compound & space group & functional & remark & result \\
\hline
Pb2Co3Fe3C2 & Pmmm & GGA-PBEsol & another spin order may be lower & magnetic moment 5.78 μB/formula unit \\
LiCu8Al27As18Se18 & P-4m2 & r2SCANh & - & magnetic moment 0.00 μB per formula unit \\